Computed values

According to PBE0, a substitutional Ca impurity at the Zr site paired with a substitutional Ca impurity at the Zr site in monoclinic ZrO2 (P2_1/c) has a pairing energy for Ca_Zr (q = -2) + Ca_Zr (q = -2) ⇌ (Ca_Zr-Ca_Zr) (q = -4) (isolated defects minus complex) of -0.65 eV.
At the DFT (r2SCAN) level, Cu4TiTe4 (I-42m) ([110] axis strained uniaxially by +0.75%) (remark: without LO-TO splitting) shows a highest Γ-point phonon frequency of 281 cm^-1.
At the WC level, GaNbO4 (F-43m) (lattice parameters set to AlNbO4 values) shows a calculated direct band gap of 5.343 eV.
At the DFT (r2SCAN) level, NbIrIn (P-62m) shows an Im ε_inter at ħω = 3 eV of 19 and an Im ε_inter at ħω = 5 eV of 13.
According to DFT (r2SCAN), Li2S (Pnma) (at 300 K) has a 50% quantile of the κL-weighted phonon frequency distribution of 74 cm^-1 and a 90% quantile of the κL-weighted phonon frequency distribution of 229 cm^-1.
At the r2SCAN shifted to the HSE06 gap + spin-orbit coupling level, BaBiBS4 (C2/m) shows a refractive index for 589 nm light polarised at an angle of 30° to the a-axis of 2.40, a refractive index at 589 nm at 19° to the c axis of 2.71 and a refractive index n along [010] at λ = 589 nm of 3.10.
At the DFT (PBEsol) level, the (100) surface of K2NaNbO4 (I-4) (8.6 Å film) shows a CBM depth below vacuum of 1.27 eV.
According to DFT (r2SCAN), Ag2Al2SnS6 (C2/m) has an energy separation ΔE to the next valence band of 0.17 eV.
According to HSE06+D3, ScSb3Te6 (C2/m) has a calculated Eg (direct) of 0.48 eV, a ρ_calc of 6.50 g cm⁻³ and an E_compound − E_competing phases of 30 meV atom⁻¹.
At the hybrid DFT (HSE06) level, Ge vacancy in half-Heusler TiPtGe (F-43m) shows a (3-/4-) defect level above the top of the valence band of 1.21 eV and a (3-/4-) defect level below the bottom of the conduction band of 0.42 eV.
According to DFT (r2SCAN), ZrNbW4 (F-43m) has a plasma frequency of 4.90 eV, a root mean square (RMS) electron velocity on the Fermi surface of 6.13 ×10⁵ m/s and a ρ·λ of 13.1 ×10⁻¹⁶ Ω m².
At the r2SCAN+U level, Sr2HoMoO6 (P21/c) shows an electron DOS mass mde of 1.7 m0, a Nc at 300 K of 5.5e+19 per cm³, a ΔE to next CB (same spin) of 0.00 eV, an opposite-spin CB edge relative to the overall CB minimum of 0.51 eV, a mh of 4.9 m0 and a valence-band density-of-states effective mass of 4.4 m0.
According to r2SCAN with HSE06 band edges, O on the Br site in NdBi2O4Br (P4/mmm) (remark: 4f levels left out) has a (1+/1-) defect level above the top of the valence band of 0.89 eV and a (1+/1-) defect level below the bottom of the conduction band of 1.24 eV.
At the hybrid DFT (HSE06) level, a (100)-oriented surface of Ba2LaBiO6 (C2/m) (terminated by 2 O, with LaBi beneath, from the bulk band edges) shows a CBM depth below vacuum of 2.36 eV.
At the DFT (r2SCAN) level, K6Hg3O (C2/m) (under 1 GPa pressure) shows an average volume per atom of 34.2 Å^3/atom.
According to DFT (PBEsol), Ni (Fm-3m) (biaxially strained by +0.5% in the (110) plane) has an orbital contribution to the magnetic moment of the most magnetic element of 0.045 μB, an E(ε) − E(0) of 0.638 meV atom⁻¹ and a half-trace of the in-plane stress tensor (compression negative) of 2.108 GPa.